- NdRh2Si2 (space group I4/mmm): r²SCAN neodymium 5d density of states at the Fermi energy per eV per neodymium atom 0.79, rhodium 4d density of states at the Fermi energy per eV per rhodium atom 0.45, silicon 3p density of states at the Fermi energy per eV per silicon atom 0.28